HSE06 predicts that PtGeSe in Pca21 has a unit cell volume of 219.7 Å³ and a number of atoms in the cell of 12.

PBEsol predicts that V4Re3 in I4/mmm has a unit cell volume of 189.0 Å³ and a number of atoms in the cell of 14.

r2SCAN+rVV10 gives NaCaP in P4/nmm a unit cell volume of 136.0 Å³ and a number of atoms in the cell of 6.

HSEsol gives TaNb2MoC4 in Cm a unit cell volume of 170.8 Å³ and a number of formula units Z of 2.

r2SCAN+rVV10 predicts that AuSbO4 in Cmmm has a unit cell volume of 165.0 Å³, a number of atoms in the cell of 12 and a volume per atom of 13.75 Å³.

PBEsol gives manganese metagermanate in R3c a unit cell volume (hexagonal axes, 30 atoms) of 298.2 Å³.

rSCAN gives B2 RhGa in Pm-3m a unit cell volume (Z = 1) of 27.16 Å³.

PBEsol predicts that PbSnGe2 in P-4m2 has a unit cell volume (4 atoms) of 119.7 Å³.

PBEsol predicts that Nb5P6 in P63/mcm has a unit cell volume (Z = 2) of 360.4 Å³.

PBEsol predicts that Tl2AgBSe4 in P-1 has a unit cell volume (Z = 2) of 396.3 Å³.

HSE06+D3 predicts that ErAgS2 in I41md has a unit cell volume of 328.3 Å³ and a number of formula units Z of 4.

PBE gives Lu5NiPb3 in P63/mcm a unit cell volume of 458.5 Å³, a number of formula units Z of 2 and a volume per atom of 25.47 Å³.